We ran r²SCAN+rVV10 on the Li-Mn-Bi compound LiMnBi (P4/nmm) and found that its magnetic moment per atom is 0.00 μ_B/atom.

We ran r2SCAN meta-GGA on Mg2SiO4 (Fd-3m) and found that its electron effective mass is 0.40 m₀.

We ran r²SCAN+rVV10 on Cs2O4S (P6_3mc) and found that its calculated energy band gap is 5.96 eV.

We ran r²SCAN+U on the chromium vanadium molybdenum oxide Cr2VMoO8 (C2) and found that its mass per unit volume is 5.11 g cm⁻³ and its signed distance to the hull of all other phases (positive above) is 26 meV/atom.

When PbBi2Nb2O9 (I4/mmm) is calculated with r²SCAN, averaged at 300 K, the average hole effective mass is 0.88 m₀.

We ran a learned potential, which relaxed it where DFT didn't on La2CuTiO6 (P21/c) and found that its MLIP equilibrium volume V0 is 12.15 Å3/atom, its formation energy of the structure optimised solely with a machine-learnt potential is -3.118 eV atom⁻¹ and its energy above hull after MLIP-only relaxation is -6 meV/atom.

We ran r2SCAN meta-GGA on Li2InSn (Fm-3m) and found that its magnetic moment per atom is 0.00 μ_B/atom.

When a sheet of PdPtSTe (R3m) (2 layers) is calculated with r²SCAN+D3(BJ), the cleaving energy is 0.78 J/m^2.

We ran r2SCAN meta-GGA on the Nb-Pd compound Nb2Pd (P-3m1) and found that its rms electron velocity at the Fermi level is 4.26 10⁵ m/s.

When HfZrCSi (P4/mmm) is calculated with SevenNet-0 (machine-learned potential) (remark: without LO-TO splitting), the maximum zone-center phonon frequency (no LO-TO splitting) is 462 cm-1.

When the potassium lithium selenide KLiSe (P4/nmm) is calculated with PET-OMat-S (machine-learned potential), the directionally averaged lattice thermal conductivity κL at 300 K is 2.837 W/m-K, the lattice thermal conductivity κ⊥ (normal to c) at 300 K is 3.379 W/m-K, the κL,c(300 K) is 1.755 W/m-K and the mean phonon thermal conductivity κph at 300 K, excluding phonon-isotope scattering is 2.947 W/m-K.

We ran PBE+D3(BJ) on a two-dimensional structure of gold indium selenide AuInSe2 (2L, parallel, top-layer Au over bottom-layer Se) and found that its mean density of states in a window of roughly ±0.2 eV centred on EF is 0.158 states/eV per atom and its interlayer binding energy of the bilayer is 0.354 J/m^2.

When the zinc manganese oxide ZnMn4O5 (I-4) is calculated with r²SCAN+U, the ΔHf is -1.90 eV atom⁻¹.

We ran r²SCAN+rVV10 on F2NaNbO2 (Cmc2_1) (non-spin-polarized) and found that its ΔHf is -3.10 eV atom⁻¹.

When the strontium hafnium sulfide SrHf2S4 (P2/m) is calculated with r2SCAN meta-GGA, the smallest principal value of ħω_p is 1.58 eV, the fraction of incident solar radiation absorbed by a flat surface is 58 %, the plasmonic figure of merit −ε′/ε″ at 633 nm is 0.00, the reflectivity at 633 nm is 14 %, the luminous transmittance in daylight (10 nm film) is 80 % and the absolute reflectance anisotropy between polarizations at 633 nm is 26 points.

When LiZn2ScO4 (R-3m) is calculated with HSE06 hybrid DFT, the calculated smallest direct gap is 4.07 eV, the mass per unit volume is 4.63 g cm⁻³ and the signed distance to the hull of all other phases (positive above) is 52 meV/atom.